Simulation summary

Crystal; Symmetry; System; Theory; Result
NiCoHfY; Pmc21; +0.8% uniaxial strain parallel to [100]; PBE; "longest distance from Ni to its first shell of neighbours 2.810 Å; mean transverse strain -0.341 %"
Au2Pd2Pt3Ni; Fmm2; -; PBE; longest distance from Ni to its first shell of neighbours 2.855 Å